Simulation summary

TiGeTe₆ (40-1) in C2/m, Te termination above a half layer of Te, Te, a half layer of Te and Te | r²SCAN+rVV10 | direction-averaged surface stress (tensile positive): 0.0 N/m
Hf6C5N in C2/m, (131) surface, ending in Hf6C5N over Hf6C5N | r2SCAN | direction-averaged surface stress (tensile positive): 3.2 N/m
Bi12NiO20 in I23, (110) surface, ending in half a plane of Bi over 3 O | r2SCAN | direction-averaged surface stress (tensile positive): -0.2 N/m
WFeP₈ (10-10) in P-31c, WP₂ termination above 2 P | r2SCAN | direction-averaged surface stress (tensile positive): -0.7 N/m
HfWSi in Pnma, (001) surface, ending in Hf over Si | r2SCAN | direction-averaged surface stress (tensile positive): 2.7 N/m
BaAu₂Sb₂ (100) in P2₁/m, Au termination above BaAuSb | r²SCAN+rVV10 | direction-averaged surface stress (tensile positive): 1.2 N/m
CaPdIn (001) in Pnma, Ca termination above Pd | r2SCAN | direction-averaged surface stress (tensile positive): 0.6 N/m
Ba₃Au₂ (10-11) in R-3, BaAu termination above Ba | r2SCAN | direction-averaged surface stress (tensile positive): 0.0 N/m